Simulation summary

Crystal	Method	Interface energy [J/m²]
YSi on Si(111), with segregated Sb	DFT (r2SCAN)	0.83
Nb₃Ge/ZnO(101̄0) metal-semiconductor junction	DFT (r2SCAN)	-0.07